compound; space group; system; theory; remark; result; measured
MgYAlGe2; P3m1; Li substituting for Mg, 11.1% Li; GGA-PBEsol; -; density of states within about 0.4 eV of the Fermi level 0.181 states/eV per atom; -
Ta3V3Sn2; R32; -; r²SCAN; -; "log moment slope with log volume 6.85; hydrostatic bulk modulus 161 GPa"; -
BaSbAsO6; P312; -; DFT-LDA; -; mean electron effective mass 0.43 m_e; -
CaCu5-type LaCo5; P6/mmm; -; r²SCAN; -; density 8.18 g/cm³; density = 7.983 g/cm³ (CaCu5 type, X-ray density)
HgO2; C2/m; -; r2SCAN+rVV10; -; "nearest neighbours (O–O) 1.46 Å; nearest neighbours (Hg–O) 2.06 Å"; -
MgBe2P2; P-3m1; -; ensemble Monte Carlo (on r2SCAN's valleys corrected by HSE06); with couplings borrowed from higher states; "fall of the electrons' velocity between the field of its maximum and twice that field 23 %; maximum drift velocity of electrons 1.82 10⁷ cm/s; field at which electrons reach 90% of their maximum velocity 76 kV/cm; electron mobility along the field by Monte Carlo 420 cm²/(V s); field at the electrons' peak velocity 110 kV/cm; mean energy of electrons at 100 kV/cm 0.245 eV"; -
S; Cmme; at 2 gigapascals; r2SCAN+D3(BJ); -; calculated smallest direct gap 1.001 eV; -
La2CuZn3Ge4; P-4m2; -; r²SCAN; -; formation energy -0.5 eV/atom; -
cubic CoAl2O4(110) deposited on cubic Ge(110), coincidence cell 2; -; -; r2SCAN+rVV10 with HSE06 band edges; -; "valence offset (film less substrate) -2.77 eV; conduction offset (film less substrate) 1.65 eV"; -
Tl2PtI5; Fmmm; -; r2SCAN+rVV10; -; "interband ε2 (3 eV) 3.2; interband ε2 (5 eV) 4.0"; -
C14H14BrNO5; P21; F on O's site, site 2a at 0.46 0.91 0.18; r2SCAN+rVV10 with HSE06 band edges; -; "transition level above valence band (+1/0) 0.46 eV; transition level below conduction band (+1/0) 2.47 eV; transition level above valence band (0/-1) 2.53 eV; transition level below conduction band (0/-1) 0.39 eV"; -
K6AlBi3; P21/m; -; r2SCAN+rVV10; -; "energy above hull 0.0 meV/atom; cohesive energy 2.19 eV/atom; density 3.89 g/cm³; formation energy with spin-orbit coupling -0.484 eV/atom"; -
Hf2AgCu; P4mm; -; r²SCAN; -; "density of states within about 0.2 eV of the Fermi level 0.529 states/eV per atom; mean Fermi velocity 4.708 10⁵ m/s"; -
tetragonal PbTiO3; -; Cr(Ti), site fraction 1/8; r²SCAN; doubtful; substitution energy 4.3 eV; -
ordered Ga0.75Al0.25N; Cm; V(Al); r2SCAN with HSE06 band edges; -; "zero phonon line (electron capture at charge 0) 2.05 eV; relaxation energy (electron capture at charge 0) 0.35 eV; mean phonon energy (electron capture at charge 0) 62 meV; lower bound on the Huang Rhys factor (electron capture at charge 0) 5.6; classical barrier to nonradiative capture (electron capture at charge 0) 2.09 eV; emission peak if radiative (electron capture at charge 0) 1.71 eV"; -
BiHf7Si7BO32; Pmm2; (010) face; r2SCAN+rVV10; -; "surface semilocal ionisation energy 7.98 eV; surface semilocal electron affinity 6.59 eV"; -
TaCo2Zn; Fm-3m; -; r²SCAN; -; states at the Fermi level 0.27 per eV per atom; -
Na4LiVCl8; Cmmm; -; r2SCAN with spin–orbit coupling; -; spin magnetisation 0.07 T; -
Nd4S3Br6; C2/c; -; r2SCAN+rVV10; -; "highest phonon frequency 332 cm-1; highest longitudinal phonon frequency at gamma 332 cm-1; mean phonon frequency 136 cm-1; Debye temperature of the mean phonon frequency 262 K; widest phonon gap 19 cm-1; zero point energy 25.4 meV/atom"; -
HfZr3In2C2; P3m1; -; r²SCAN; -; bulk modulus 129 GPa; -
CaHfSb2; R-3m; -; r2SCAN+rVV10; -; "permittivity at 633 nm (ε1) 0.66; permittivity at 633 nm (ε2) 9.6"; -
Au3In; I4/mmm; -; r²SCAN; -; states at the Fermi level 0.29 per eV per atom; -
BiO(NO3); Aem2; electrons; HSE06 with spin–orbit coupling; -; "Seebeck coefficient at 900 K (doping 1e+18 per cm³) -723 μV/K; Seebeck coefficient at 900 K (doping 1e+19 per cm³) -525 μV/K; Seebeck coefficient at 900 K (doping 1e+20 per cm³) -326 μV/K; Seebeck coefficient at 900 K (doping 1e+21 per cm³) -132 μV/K"; -
rhombohedral NaHoS2(10-14) with a cubic YZn(100) overlayer; -; -; r2SCAN+rVV10; this method failed a lab check: work of separation; work of separation 1.07 J/m²; -
Au3Cu; Cmmm; -; MACE-MPA-0 (machine-learned potential); -; formation energy 0.0 eV/atom; Au3Cu (phase not stated): formation enthalpy = -16.1 kJ/mol (298 K)
Sr4IrO6; R-3c; -; r²SCAN; -; "shear modulus 51 GPa; Young's modulus 133 GPa"; -
cubic Ta(110) with a cubic CoSi2(110) overlayer, coincidence cell 2; -; -; r2SCAN+rVV10; -; "work of separation 4.69 J/m²; shortest distance across 2.39 Å; contact potential 0.0297 eV"; -
Cs2PdI2Br4; I4/mmm; holes; r2SCAN with spin–orbit coupling; The undoped crystal's own electrons and holes change the coefficient by 10 μV/K or more up to 10¹⁹ per cm³ at 600 K and up to 10²⁰ at 900 K, and the second set's often at heavier doping and lower temperature too. Those values, of which some even have their sign reversed, hang on the gap, and on giving electrons and holes the same relaxation time. r2SCAN usually makes a gap too narrow. HSE06 gives these bands a gap of 1.02 eV; "Seebeck coefficient at 900 K (doping 1e+18 per cm³) -306 μV/K; Seebeck coefficient at 900 K (doping 1e+19 per cm³) -207 μV/K; Seebeck coefficient at 900 K (doping 1e+20 per cm³) 262 μV/K; Seebeck coefficient at 900 K (doping 1e+21 per cm³) 138 μV/K"; -
Sr2RhAu3Ga4; P-4m2; -; r²SCAN; -; calculated band gap 0.0 eV; -
KLiRh2Pb5; I4/mcm; face: (0 0 1); r2SCAN, with faces that a learned potential relaxed and DFT didn't; -; formation energy of a 5 nm particle, from slabs that a learned potential relaxed and DFT didn't -0.081 eV per atom; -
CsMn4Cl9; I41/a; -; r2SCAN+U+rVV10; -; bulk modulus 23 GPa; -
SnN2I2; C2/m; -; r2SCAN+rVV10; -; "energy above hull 16 meV/atom; cohesive energy 3.51 eV/atom; density 3.89 g/cm³; formation energy with spin-orbit coupling -0.304 eV/atom"; -